Rb₂W₂O₃(O₂)₄·3H₂O (P1̄) was studied in r2SCAN meta-GGA, where its elastic constant (C11) equals 33.2 GPa, its elastic constant (C12) equals 18.6 GPa, its elastic constant (C13) equals 17.2 GPa, its elastic constant (C22) equals 44.9 GPa, its elastic constant (C23) equals 16.2 GPa and its elastic constant (C33) equals 41.2 GPa.

Within r2SCAN+rVV10, Y₄SbAsTe₂ (P2/m) is found to have a volume of 28.0 Å³/atom.

Within HSE06 hybrid DFT, a titanium-for-zirconium substitution in Zr₂AuGe₂ (P4/mbm) (substitution level 1/12) is found to have a substitution energy of 0.80 eV.

Within r2SCAN meta-GGA, AgZn₈Ga₆ (R3̄) is found to have a field gradient Vzz (Ag) of -1.54 ×10²¹ V/m², a field gradient's asymmetry (Ag) of 0.00, a field gradient Vzz (Ga) of -4.69 ×10²¹ V/m², a field gradient's asymmetry (Ga) of 0.57, a quadrupole coupling size (Ga) of 19.4 MHz and a highest NQR line (Ga) of 10.2 MHz.

Within r2SCAN meta-GGA, a (100) slab of rutile-type ZnF₂ (F termination above Zn) is found to have an outer atoms move out from slab middle (F) of 0.08 Å.

FePd₄Cu₄ (I4/mmm) was studied in r2SCAN meta-GGA, where its mean Bader basin volume (Fe) equals 10.5 Å³, its mean Bader basin volume (Pd) equals 15.7 Å³ and its mean Bader basin volume (Cu) equals 11.4 Å³.

Within r2SCAN+rVV10, AuSH (Aem2) is found to have a hole mass (along c) of 0.19 m_e, a hole mass (along b) of 0.46 m_e and a hole mass (along a) of 1.6 m_e.

Within r2SCAN+U, Tl₂UI₄Br₂ (C2/m) is found to have a calculated least direct gap of 1.57 eV and a calculated band gap with spin-orbit coupling of 1.35 eV.

Within r2SCAN meta-GGA, Ca₂RuO₄ (Cmce) is found to have a mean field temperature of 606 K, a Curie Weiss temperature of 606 K and a magnon bandwidth of 429 meV.

Sr₂FeSnO₆ (P4/mmm) was studied in r2SCAN+U, where its volume equals 12.5 Å³/atom.

SrCr₃Ti₄O₁₂ (Im3̄) was studied in r2SCAN+U, where its formation energy equals -2.91 eV/atom.

Within HSE06 hybrid DFT, Nb₂AsP (Pc) is found to have a calculated band gap of 0.00 eV.

Within r2SCAN meta-GGA, Hf₂Ti₃Co₂Pd₁₃ (P4/mmm) is found to have a volume of 14.8 Å³/atom.

Ag2SbAlTe4 (I-4) was studied in PBEsol+D3(BJ), where its formation energy equals 0.10 eV/atom.

Within vdW-DF-cx, W substituting for Ta (14-fold site) in Ta2Se (P4/nmm) (1 in 16) (remark: doubtful: it includes the strain energy of another functional's geometry) is found to have a substitution energy of 0.41 eV.

BaTb₂NiO₅ (Immm) was studied in r2SCAN+U and HSE06, where its static dielectric constant equals 22.1.

Within r2SCAN meta-GGA, Mg₃Rh₂ZnIn₃ (P6̄2m) is found to have an absorption of a small sphere in water (400 to 700 nm) of 16 μm²/μm³ and an absorption of a small sphere in water (700 to 1350 nm) of 3.8 μm²/μm³.

Within HSE06 + spin-orbit coupling, electrons in LiCa3SbO6 (R-3c) is found to have a highest power factor over relaxation time (300 K) of 2.7 ×10¹⁰ W/(m K² s), a highest power factor over relaxation time (600 K) of 7.5 ×10¹⁰ W/(m K² s) and a highest power factor over relaxation time (900 K) of 13 ×10¹⁰ W/(m K² s).

Sr(NO₃)₂ (Pa3̄) (lattice parameters and atomic positions from r2SCAN+rVV10) was studied in r2SCAN meta-GGA (remark: of the electrons alone, at long wavelengths), where its refractive index equals 1.59 and its birefringence equals 0.000. In the lab, Sr(NO3)2 (Pa-3) shows a refractive index of 1.5878 (cubic, at 589 nm).

NbP(001) [I4₁md] on LaNi₂(100) [Fd3̄m] was studied in r2SCAN+rVV10, where its shortest distance across equals 2.45 Å and its contact potential equals 0.920 eV.

Within r2SCAN meta-GGA, MgGaCrS4 (Imma) is found to have a formation energy of -1.11 eV/atom.

A (110) slab of FeAs₂ (Pnnm) (As termination above As and 2 Fe) was studied in r2SCAN meta-GGA, where its surface energy equals 1.65 J/m2.

Within r2SCAN meta-GGA, Ca₂PdZn₂ (Immm) is found to have a bulk modulus of 52 GPa.

Within BEEF-vdW, LiS₈ (C2/m) is found to have a formation energy of -0.17 eV/atom.

In₂AsN (P4/mmm) was studied in AM05, where its volume equals 18.4 Å³/atom.

Within HSE06 hybrid DFT, electrons in Nd(OH)₂Cl (P2₁/m) is found to have a highest power factor over relaxation time (300 K) of 4.0 ×10¹⁰ W/(m K² s), a highest power factor over relaxation time (600 K) of 12 ×10¹⁰ W/(m K² s) and a highest power factor over relaxation time (900 K) of 23 ×10¹⁰ W/(m K² s).

Within r2SCAN meta-GGA, Co3CuAl4 (P4/mmm) is found to have a states at the Fermi level of 0.23 per eV per atom.

Within r2SCAN meta-GGA, the (011) surface of YPtZn (Pnma) is found to have an adsorption energy of whole CH4 in r2SCAN of -0.22 eV.

Within r2SCAN meta-GGA, MnPaSeS2 (P21/m) is found to have a sizes of spin moments (with spin-orbit coupling, Mn) of 4.22 μB and a sizes of spin moments (with spin-orbit coupling, Pa) of 0.66 μB.

La₂HfSe₅ (Pnma) was studied in r2SCAN meta-GGA (remark: without LO-TO splitting), where its highest zone-center phonon equals 208 cm-1.

Mg₅AgGa₆ (Immm) was studied in r2SCAN meta-GGA, where its width of hyperbolic range equals 0.00 eV and its mean interband ε2 from 800 to 2500 nm equals 33.

Within r2SCAN meta-GGA, ruthenium containing dissolved hafnium is found to have a slope of the stacking-fault energy of -28.945 mJ/m² per at.%, a stacking-fault energy of the pure metal of 702.062 mJ/m² and a volume added per dissolved atom of 6.282 Å³.